* LiSbS2 [C2/c, #15]: MACE-MPA-0 (machine-learned potential) unit cell volume 344.3 Å³, number of atoms in the cell 16
* Ni2Ir7 [P-31m, #162]: HSE06 unit cell volume (Z = 1) 120.1 Å³
* CrPd2LiO4 [Pmmn, #59]: PBE+U cell volume 204.2 Å³, number of atoms in the cell 16
* CdAg2SiTe4 [Ama2, #40]: PBEsol (remark: doubtful: it relaxed to a cell whose proportions differ from the given one's by over 8%) volume of the unit cell 982.6 Å³, number of atoms in the cell 32
* PZO [I4/mcm, #140]: r2SCAN unit-cell volume (Z = 4) 282.8 Å³, volume per atom 14.14 Å³
* lanthanum tungsten nitride [P4/mbm, #127]: r2SCAN volume of the unit cell 126.9 Å³, number of atoms in the cell 10
* CePbGa2O6 [R32]: PBE unit-cell volume (hexagonal axes, 30 atoms) 363.4 Å³, volume per atom 12.11 Å³
* Nb4CdCuBr4F24 [P-1, #2]: rev-vdW-DF2 cell volume 577.3 Å³, number of formula units Z 1, volume per atom 16.98 Å³